First-principles data

Ru2Mg2Si (No. 127)
functional: r2SCAN
volume: 16 Å³/atom

ordered Co3Ge0.5Si0.5 (No. 123)
functional: r2SCAN
volume: 11 Å³/atom